r²SCAN gives the (10-10) surface of Bi3(TeO6)(BO3) (P63) (ending in half a plane of O over half a plane of O and O) a γ_surf of 0.88 J m⁻².